Simulation summary

compound, symmetry, method, result
CoVO4, P2/c, "Meep, on r2SCAN+U with the gap of HSE06", wire-grid polarizer extinction ratio at 365 nm 24.7 dB; wire-grid polarizer transmittance at 365 nm 67 %
ordered Mg0.5Zn0.5S0.5Se0.5, Pmm2, PBEsol, frequency of the lowest Γ-point optical mode (negative values denote imaginary frequencies) 76.98 cm^-1; Tr(κ_L)/3 at 300 K 13.55 W/m·K; direction-averaged lattice contribution to the thermal conductivity at 300 K with every element isotopically pure 14.26 W/m·K